Calculations on the Mössbauer signal from 119Sn nuclei in La6AuSn2 (P-62m) with r²SCAN yield a tin isomer shift referenced to SnO2 or CaSnO3 of 1.88 mm/s, a Mössbauer quadrupole splitting of tin of -0.29 mm/s, a Vzz(Sn) of 3.49 ×10²¹ V/m² and a quadrupole asymmetry parameter for tin of 0.00.
Calculations on the 119Sn Mössbauer spectrum of BeSnN2 (Pna21) with r²SCAN yield a tin isomer shift referenced to SnO2 or CaSnO3 of 1.02 mm/s, a Mössbauer quadrupole splitting of tin of 0.41 mm/s, a Vzz(Sn) of -4.80 ×10²¹ V/m² and a quadrupole asymmetry parameter for tin of 0.47.
Calculations on the Mössbauer signal from 119Sn nuclei in Sr2Au3In4Sn (P-4m2) with r²SCAN yield a tin isomer shift referenced to SnO2 or CaSnO3 of 2.22 mm/s, a Mössbauer quadrupole splitting of tin of 1.09 mm/s, a Vzz(Sn) of -13.1 ×10²¹ V/m² and a quadrupole asymmetry parameter for tin of 0.00.
Calculations on the Mössbauer signal from 119Sn nuclei in BaAu2GaSn (I-4m2) with r²SCAN yield a tin isomer shift referenced to SnO2 or CaSnO3 of 2.05 mm/s, a Mössbauer quadrupole splitting of tin of 0.87 mm/s, a Vzz(Sn) of -10.5 ×10²¹ V/m² and a quadrupole asymmetry parameter for tin of 0.00.
Calculations on the Mössbauer signal from 119Sn nuclei in V4GaSn (P4/mmm) with r²SCAN yield a tin isomer shift referenced to SnO2 or CaSnO3 of 1.60 mm/s, a Mössbauer quadrupole splitting of tin of 1.00 mm/s, a Vzz(Sn) of -12.1 ×10²¹ V/m² and a quadrupole asymmetry parameter for tin of 0.00.
With r²SCAN+rVV10, we obtain for the Mössbauer signal from 119Sn nuclei in La5Sn2Sb2 (Cmce) a tin isomer shift referenced to SnO2 or CaSnO3 of 1.88 mm/s, a Mössbauer quadrupole splitting of tin of -1.14 mm/s, a Vzz(Sn) of 13.7 ×10²¹ V/m² and a quadrupole asymmetry parameter for tin of 0.15.
With r²SCAN, we obtain for the Mössbauer signal from 119Sn nuclei in AuCu3-type USn3 a tin isomer shift referenced to SnO2 or CaSnO3 of 2.32 mm/s, a Mössbauer quadrupole splitting of tin of -1.56 mm/s and a Vzz(Sn) of 18.8 ×10²¹ V/m².
With r²SCAN+rVV10, we obtain for the Mössbauer signal from 119Sn nuclei in In2SnSe4 (P-42m) a tin isomer shift referenced to SnO2 or CaSnO3 of 3.88 mm/s, a Mössbauer quadrupole splitting of tin of 0.45 mm/s, a Vzz(Sn) of -5.43 ×10²¹ V/m² and a quadrupole asymmetry parameter for tin of 0.00.
Calculations on the 119Sn Mössbauer spectrum of CaSn(BO3)2 (R-3) with r²SCAN yield a tin isomer shift referenced to SnO2 or CaSnO3 of -0.02 mm/s, a Mössbauer quadrupole splitting of tin of 0.07 mm/s, a Vzz(Sn) of -0.80 ×10²¹ V/m² and a quadrupole asymmetry parameter for tin of 0.00.
Calculations on the 119Sn Mössbauer spectrum of IrSnBi (F-43m) with r²SCAN yield a tin isomer shift referenced to SnO2 or CaSnO3 of 2.00 mm/s and a Mössbauer quadrupole splitting of tin of 0.00 mm/s.
With r²SCAN+rVV10, we obtain for the 119Sn Mössbauer spectrum of TiSnS3 (Pnma) a tin isomer shift referenced to SnO2 or CaSnO3 of 3.29 mm/s, a Mössbauer quadrupole splitting of tin of 1.03 mm/s, a Vzz(Sn) of -11.7 ×10²¹ V/m² and a quadrupole asymmetry parameter for tin of 0.57.